Calculated properties

When triclinic V4Ba7KO16TeI (#1) is calculated with r2SCAN, the bulk modulus B0 is 36 GPa.